Calculated properties

[HSE06+D3(BJ)] Cu2ThBr6 (P-31m): conventional cell volume (9 atoms) = 240.4 Å³